SrLaNi₂Sn₄ intermetallic (Amm2) by r2SCAN => interband ε2 (0.5 eV) 42, interband ε2 (0.75 eV) 31, interband ε2 (1 eV) 18, interband ε2 (1.25 eV) 16, interband ε2 (1.5 eV) 15, interband ε2 (2 eV) 15
Rb2USb3O12 (R-3m) by r2SCAN => electrons per atom (filled shells, Sb 5s) 0.7, band centre from the Fermi level (filled shells, Sb 5s) -7.95 eV, electrons per atom (filled shells, Sb 5p) 1.0, band centre from the Fermi level (filled shells, Sb 5p) -4.51 eV, electrons per atom (filled shells, O 2p) 4.9, band centre from the Fermi level (filled shells, O 2p) -2.10 eV
HfAu$_4$Zn (C2/m) by r2SCAN => calculated band gap with spin-orbit coupling 0.00 eV
infinite-layer YNiO$_2$ by PBEsol => calculated band gap 0.00 eV
MnSb$_2$O$_4$ (P4$_2$/mbc), Mössbauer signal from 121Sb nuclei by r2SCAN => isomer shift against InSb (Sb) -2.67 mm/s, quadrupole coupling (Sb) 16.64 mm/s, field gradient Vzz (Sb) -38.0 ×10²¹ V/m², field gradient's asymmetry (Sb) 0.08
KInBr$_3$ (P$\bar{3}$) by r2SCAN+rVV10 => mean phonon frequency (K) 97 cm-1, mean phonon frequency (In) 118 cm-1, mean phonon frequency (Br) 92 cm-1
MnCuAl$_2$ (I4/mmm), (112) surface by r2SCAN => surface energy 1.21 J/m2
P6$_3$/mcm Zr$_5$Si$_3$ (0001) on top of Pm$\bar{3}$m MgAg (111) by r2SCAN+rVV10 => work of separation 3.04 J/m², shortest distance across 2.55 Å, contact potential -0.99 eV
YRhSn$_2$ (Cmcm) by r2SCAN => states at the Fermi level 0.38 per eV per atom
P63/mmc Sr(0001) on Pm-3m LaAlO3(110) by r2SCAN+rVV10 (remark: this method failed a lab check: work of separation) => work of separation 1.14 J/m²
YFe5Al (Pnma) by r2SCAN => field gradient Vzz (Y) 1.81 ×10²¹ V/m², field gradient's asymmetry (Y) 0.71, field gradient Vzz (Al) 0.91 ×10²¹ V/m², field gradient's asymmetry (Al) 0.85, quadrupole coupling size (Al) 3.21 MHz, highest NQR line (Al) 0.870 MHz
RaMg$_2$S$_3$ (Immm), chlorine substituting for sulfur (6-fold site), 1 out of 27 by HSE06 => calculated widest gap near the Fermi level 3.030 eV, calculated gap between filled and empty levels 0.000 eV